DFT results

Sr$_3$Sn$_2$GeTe$_6$ (Pm) by rev-vdW-DF2 -> mean atomic volume 34.8 Å³ per atom
Mn2TaO6 (P42/mnm) by PBE -> formation energy per atom -2.11 eV per atom